DFT results

Task: estimate the r2SCAN shifted to the HSE06 gap result for CsRbGeO3 [No. 12].
Answer: refractive index along the b axis at 589 nm 1.65, principal refractive index at 589 nm (axis inclined 49° to c) 1.70 and refractive index n at 11° from [100] (λ = 589 nm) 1.71

Task: estimate the r2SCAN+rVV10 shifted to the HSE06 gap result for Rb2CaSn2S4 [No. 12].
Answer: refractive index n at 26° from [100] (λ = 589 nm) 2.34, principal refractive index at 589 nm (axis inclined 54° to c) 2.45 and refractive index along the b axis at 589 nm 3.75

Q: What does r2SCAN+rVV10 shifted to the HSE06 gap give for C18H22NiO14 [P-1]?
A: The refractive index n at 52° from [100] (λ = 589 nm) is 1.50, the refractive index n at 43° from [100] (λ = 589 nm) is 1.87 and the refractive index at 589 nm for light polarized at 37° to b is 1.91.

Task: estimate the r2SCAN+U shifted to the HSE06 gap result for MgMnFeO4 [No. 91].
Answer: refractive index at 589 nm (E ⊥ c) 2.20 and refractive index for 589 nm light polarised parallel to the c-axis 1.98

Q: What does r2SCAN+rVV10 shifted to the HSE06 gap give for TbTmGeCl2 [P3m1]?
A: The refractive index at 589 nm (E ⊥ c) is 2.18 and the refractive index for 589 nm light polarised parallel to the c-axis is 3.15.

Q: What does r2SCAN+rVV10 shifted to the HSE06 gap give for FrCuAu2S2 [No. 12]?
A: The principal refractive index at 589 nm (axis inclined 8° to c) is 2.26, the RI at 589 nm (almost normal to the bc plane) is 2.62 and the refractive index along the b axis at 589 nm is 2.69.

Task: estimate the r2SCAN+rVV10 shifted to the HSE06 gap result for BiAsN [No. 12] (remark: The value of refractive_index_at_long_wavelengths lies beyond what a crystal can have, so it's doubtful; The value of electronic_permittivity lies beyond what a crystal can have, so it's doubtful).
Answer: a-axis refractive index at 589 nm 0.57, refractive index along the b axis at 589 nm 0.59 and RI (λ = 589 nm, ⊥ ab plane) 1.96

Q: What does r2SCAN+rVV10 shifted to the HSE06 gap give for C13H16O4S [No. 4]?
A: The refractive index along the b axis at 589 nm is 1.67, the principal refractive index at 589 nm (axis inclined 23° to c) is 1.72 and the refractive index n at 35° from [100] (λ = 589 nm) is 1.84.